{"formula": "K3NbSe4", "sg": "Pnma", "case": "N on Se's site, site 4c at 0.19 0.25 0.76", "xc": "r2SCAN+rVV10 with HSE06 band edges", "remark": "further charges may be stable", "acceptor level (0/1-) above E_v [eV]": 0.94, "acceptor level (0/1-) below E_c [eV]": 1.72}
{"formula": "orthorhombic AlSr2Te5Y", "sg": "Cmc21", "case": "interstitial H", "xc": "r2SCAN+rVV10 with HSE06 band edges", "transition level (1+/1-) above E_v [eV]": 0.79, "transition level (1+/1-) below E_c [eV]": 0.98}